Y2BiSe (space group R-3m, rhombohedral) was studied in r²SCAN+rVV10, where its E_above_hull equals 25 meV/atom, its E_coh per atom equals 5.05 eV per atom, its N(E_F) equals 0.42 per eV per atom, its γ_band equals 3.92 mJ/(mol K²), its density ρ equals 7.09 g cm⁻³ and its spin-orbit-corrected formation energy per atom equals -1.554 eV per atom.

Within DFT (r2SCAN), NiAu2Te2 (space group Ibam) is found to have an E_above_hull of 126 meV/atom, an E_coh per atom of 3.22 eV per atom, a N(E_F) of 0.61 per eV per atom, a γ_band of 7.20 mJ/(mol K²), a density ρ of 11.2 g cm⁻³ and a spin-orbit-corrected formation energy per atom of 0.005 eV per atom.

Within DFT (r2SCAN), Cs3Na2LaF9 (space group P-3m1, trigonal) is found to have an E_above_hull of 55 meV/atom, an E_coh per atom of 4.19 eV per atom, a N(E_F) of 0.47 per eV per atom, a γ_band of 16.5 mJ/(mol K²) and a density ρ of 4.32 g cm⁻³.

Within DFT (r2SCAN), Sc3CuAl3Si2 (space group P-62m) is found to have an E_above_hull of 0.0 meV/atom, an E_coh per atom of 4.67 eV per atom, a N(E_F) of 0.44 per eV per atom, a γ_band of 9.27 mJ/(mol K²) and a density ρ of 3.70 g cm⁻³.

Within DFT (r2SCAN), Pt3GaSi2 (space group P21/m, monoclinic) is found to have an E_above_hull of 106 meV/atom, an E_coh per atom of 5.51 eV per atom, a N(E_F) of 0.22 per eV per atom, a γ_band of 3.12 mJ/(mol K²), a density ρ of 12.84 g cm⁻³ and a spin-orbit-corrected formation energy per atom of -0.608 eV per atom.

Within DFT (r2SCAN), AuZn12Ga6 (space group R-3, rhombohedral) is found to have an E_above_hull of 85 meV/atom, an E_coh per atom of 1.96 eV per atom, a N(E_F) of 0.29 per eV per atom, a γ_band of 13.1 mJ/(mol K²), a density ρ of 7.19 g cm⁻³ and a spin-orbit-corrected formation energy per atom of 0.045 eV per atom.

Within DFT (r2SCAN), Sr2ScAu4Ga3 (space group P-4m2, tetragonal) is found to have an E_above_hull of 93 meV/atom, an E_coh per atom of 3.65 eV per atom, a N(E_F) of 0.45 per eV per atom, a γ_band of 10.6 mJ/(mol K²), a density ρ of 9.14 g cm⁻³ and a spin-orbit-corrected formation energy per atom of -0.692 eV per atom.

Within DFT (r2SCAN), Y2FeGa (space group P4/mmm, tetragonal) is found to have an E_above_hull of 190 meV/atom, an E_coh per atom of 4.16 eV per atom, a N(E_F) of 0.80 per eV per atom, a γ_band of 7.56 mJ/(mol K²) and a density ρ of 5.70 g cm⁻³.

GaZrSe (space group I4/mmm, tetragonal) was studied in DFT (r2SCAN), where its E_above_hull equals 48 meV/atom, its E_coh per atom equals 4.75 eV per atom, its N(E_F) equals 0.40 per eV per atom, its γ_band equals 2.82 mJ/(mol K²) and its density ρ equals 6.91 g cm⁻³.

Within DFT (r2SCAN), Ni8Ga2Sb (space group C2/m, monoclinic) is found to have an E_above_hull of 70 meV/atom, an E_coh per atom of 4.31 eV per atom, a N(E_F) of 0.81 per eV per atom, a γ_band of 20.9 mJ/(mol K²), a density ρ of 9.39 g cm⁻³ and a spin-orbit-corrected formation energy per atom of -0.178 eV per atom.

Within DFT (r2SCAN), Mg3Ir4Si (space group I4/mmm, tetragonal) is found to have an E_above_hull of 23 meV/atom, an E_coh per atom of 5.32 eV per atom, a N(E_F) of 0.25 per eV per atom, a γ_band of 4.80 mJ/(mol K²), a density ρ of 12.9 g cm⁻³ and a spin-orbit-corrected formation energy per atom of -0.509 eV per atom.

Within DFT (r2SCAN), Pd3Cu2Au8 (space group P2/m) is found to have an E_above_hull of 51 meV/atom, an E_coh per atom of 3.70 eV per atom, a N(E_F) of 0.31 per eV per atom, a γ_band of 9.5 mJ/(mol K²), a density ρ of 15.73 g cm⁻³ and a spin-orbit-corrected formation energy per atom of -0.058 eV per atom.